Simulation summary

In the lab, CaSiN2 (orthorhombic, Pbca) shows an optical gap of 4.16 eV (powder, diffuse reflection spectrum).
Q: What does SCAN give for calcium silicon nitride in P4/nmm, no. 129?
A: The computed direct band gap is 1.274 eV.

Q: What does DFT (PBEsol) give for SrLaAsS in R3m, no. 160?
A: The computed direct band gap is 0.806 eV.

Q: What does HSE06 hybrid DFT give for In4AlGaP2As4 in Cm, no. 8 (-1.5% isotropic strain within the (001) plane)?
A: The computed direct band gap is 1.031 eV, the strain energy is 5.376 meV/atom and the direction-averaged in-plane stress σ_ip (positive for tension) is -2.283 GPa.

Q: What does HSE06+D3 give for HfW2O8 in P-3m1 (-0.8% biaxial strain in the (0001) plane)?
A: The computed direct band gap is 5.313 eV, the strain energy is 0.849 meV/atom and the direction-averaged in-plane stress σ_ip (positive for tension) is -1.101 GPa.

Q: What does HSE06 hybrid DFT give for CdMg2S2Se in R3m, no. 160?
A: The computed direct band gap is 2.573 eV and the harmonic average of the effective mass of holes over crystal directions is 0.477 m_0.

Task: estimate the r²SCAN0 result for CaH2 in Fm-3m (+1% biaxial strain in the (001) plane, other dimensions held).
Answer: computed direct band gap 5.240 eV, strain energy 0.724 meV/atom and direction-averaged in-plane stress σ_ip (positive for tension) 1.167 GPa

Q: What does HSE06 hybrid DFT give for Rb2GeF4Br2 in I4/mmm, no. 139 (+2.25% biaxial strain parallel to (100), zero out-of-plane strain)?
A: The computed direct band gap is 5.424 eV.

Task: estimate the MN15 result for AlBN2 in Cm (+1% biaxial strain in the (100) plane, other dimensions held).
Answer: computed direct band gap 6.301 eV

Q: What does HSE06 hybrid DFT give for Mg6SO3Se2 in P1, no. 1?
A: The computed direct band gap is 2.849 eV.

Task: estimate the HSE06 hybrid DFT result for RbKCdO2 in I4mm.
Answer: computed direct band gap 2.992 eV and median optical transition energy 7.906 eV

In the lab, CdS (greenockite, P63mc) shows a band gap of 2.4 eV.
Task: estimate the HSE06 hybrid DFT result for rock salt cadmium sulphide in Fm-3m, no. 225.
Answer: computed direct band gap 2.740 eV

Q: What does DD-r²SCANH give for Be4TeS3 in Pm, no. 6?
A: The computed direct band gap is 3.155 eV.